Calculated properties

SevenNet-l3i5 (machine-learned potential) run on Au3InBi [P2/m, no. 10] finished: volume of the unit cell = 237.7 Å³, number of atoms in the cell = 10
r²SCAN run on Sr3PtTi2O9 [C2/m, no. 12] finished: cell volume V (Z = 4) = 721.8 Å³, volume per atom = 12.03 Å³
LDA run on Co2AlGe2 [P-3m1] finished: conventional cell volume = 64.85 Å³, number of formula units Z = 1
r²SCAN run on LuIrAl [P-62m, no. 189] finished: volume of the unit cell = 164.1 Å³, number of formula units Z = 3
r²SCAN run on AcPdGe [P-6m2, no. 187] finished: volume of the unit cell = 224.2 Å³, number of atoms in the cell = 9, volume per atom = 24.91 Å³
r²SCAN+rVV10 run on Bi2O2(C4O4) [C2/m, no. 12] finished: unit cell volume (24 atoms) = 325.0 Å³, volume per atom = 13.54 Å³
r²SCAN+rVV10 run on KNb2AsS2 [P-6m2, no. 187] finished: unit cell volume = 114.2 Å³, number of atoms in the cell = 6
PET-MAD-S 1.6 (machine-learned potential) run on NiAs-type MgSe [P63/mmc] finished: volume of the unit cell (4 atoms) = 82.15 Å³